Simulation summary

| formula | case | theory | remark | result |
|---|---|---|---|---|
| amorphous ZnSnO3 | C on O's site, mean over sites, Fermi level at the valence band's top, against graphite and O2 molecules | r²SCAN | the same calculation in HSE06 failed its lab check; a learned potential made the glass | defect formation enthalpy in charge state +2 2.32 eV; defect formation enthalpy in charge state 0 6.16 eV; defect formation enthalpy in charge state -1 8.27 eV; defect formation enthalpy in charge state -2 10.00 eV |
| amorphous Sn33.33O66.67 | H on the O site (H_O), mean over sites, Fermi level at the valence band's top, against H2 molecules and O2 molecules | r²SCAN | the same calculation in HSE06 failed its lab check; a learned potential made the glass | defect formation enthalpy in charge state +1 1.09 eV |
| amorphous HfSiO4 | Nb on Hf's site, mean over sites, Fermi level at the valence band's top, against bcc Nb and hcp Hf | r²SCAN | the same calculation in HSE06 failed its lab check; a learned potential made the glass | defect formation enthalpy in charge state +1 0.19 eV; defect formation enthalpy in charge state 0 3.32 eV; defect formation enthalpy in charge state -1 7.35 eV |
| amorphous Ge33.33O66.67 | interstitial F (F_i), mean over sites, Fermi level at the valence band's top, against F2 molecules | HSE06 | this method failed its lab check; a learned potential made the glass | defect formation enthalpy in charge state 0 -0.34 eV; defect formation enthalpy in charge state -1 1.48 eV |
| amorphous Al25Hf12.5O62.5 | vanadium on the Hf site, mean over sites, Fermi level at the valence band's top, against bcc V and hcp Hf | r²SCAN | the same calculation in HSE06 failed its lab check; a learned potential made the glass | defect formation enthalpy in charge state +1 2.36 eV; defect formation enthalpy in charge state 0 3.90 eV; defect formation enthalpy in charge state -1 6.24 eV; defect formation enthalpy in charge state -2 10.22 eV |
| amorphous In40O60 | interstitial H (H_i), mean over sites, Fermi level at the valence band's top, against H2 molecules | r²SCAN | the same calculation in HSE06 failed its lab check; a learned potential made the glass | defect formation enthalpy in charge state +1 -2.55 eV |
| amorphous Y2O3 | Cl on O's site, mean over sites, Fermi level at the valence band's top, against Cl2 molecules and O2 molecules | HSE06 | this method failed its lab check; a learned potential made the glass | defect formation enthalpy in charge state +1 -0.91 eV |
| amorphous Nb28.57O71.43 | F on the O site (F_O), mean over sites, Fermi level at the valence band's top, against F2 molecules and O2 molecules | HSE06 | this method failed its lab check; a learned potential made the glass; the carrier often lies away from the defect | defect formation enthalpy in charge state -1 3.86 eV |